interface of LaAl<sub>0.5</sub>Sc<sub>0.5</sub>O<sub>3</sub> with potassium tantalate, (001) orientation, at the in-plane lattice constant of SrTiO<sub>3</sub>
functional: a dielectric-dependent hybrid + SOC
remark: this method failed a lab check: barrier for electrons
conduction-band offset (second layer minus the first layer): -2.730 eV

interface of aluminum arsenide with Si<sub>0.125</sub>Ge<sub>0.78125</sub>Sn<sub>0.09375</sub>, (110) orientation, at the in-plane lattice constant of Ge
functional: HSE06 + SOC
remark: this method failed a lab check: barrier for electrons
conduction-band offset (second layer minus the first layer): -0.0379 eV

interface of In<sub>0.3125</sub>Al<sub>0.3125</sub>Ga<sub>0.375</sub>As<sub>0.5</sub>Sb<sub>0.5</sub> with InAlAs (In fraction 0.875), (001) orientation, at the in-plane lattice constant of InAs
functional: HSE06 + SOC
conduction-band offset (second layer minus the first layer): -0.575 eV
valence-band offset (first layer minus the second layer): 0.288 eV
calculated energy gap of the first layer: 0.775 eV
calculated energy gap of the second layer: 0.487 eV

interface of aluminum antimonide with InAlAs (In fraction 0.875), (110) orientation, at the in-plane lattice constant of InAs
functional: HSE06 + SOC
conduction-band offset (second layer minus the first layer): -1.222 eV
valence-band offset (first layer minus the second layer): 0.317 eV
calculated energy gap of the first layer: 1.362 eV
calculated energy gap of the second layer: 0.457 eV

interface of In<sub>0.125</sub>Al<sub>0.3125</sub>Ga<sub>0.5625</sub>P with aluminum phosphide, (001) orientation, at the in-plane lattice constant of AlP
functional: HSE06 + SOC
conduction-band offset (second layer minus the first layer): -0.378 eV
valence-band offset (first layer minus the second layer): 0.489 eV
calculated energy gap of the first layer: 2.138 eV
calculated energy gap of the second layer: 2.250 eV

interface of CdSSe (Se fraction 0.625) with HgCdS (Hg fraction 0.0625), (001) orientation, at the in-plane lattice constant of InP
functional: HSE06 + SOC
conduction-band offset (second layer minus the first layer): 0.00997 eV
valence-band offset (first layer minus the second layer): 0.401 eV
calculated energy gap of the first layer: 1.55 eV
calculated energy gap of the second layer: 1.96 eV

Ba0.5Sr0.5HfO3/LaYO3 on LaYO3(001)
functional: a dielectric-dependent hybrid + SOC
remark: this method failed a lab check: barrier for electrons
conduction-band offset (second layer minus the first layer): 1.238 eV

interface of β-Ga<sub>2</sub>O<sub>3</sub> with β-AlIn<sub>0.5</sub>Ga<sub>0.5</sub>O<sub>3</sub>, (−201) orientation, at the in-plane lattice constant of β-Ga<sub>2</sub>O<sub>3</sub>
functional: a dielectric-dependent hybrid + SOC
conduction-band offset (second layer minus the first layer): 0.294 eV
calculated energy gap of the first layer: 5.05 eV
calculated energy gap of the second layer: 5.13 eV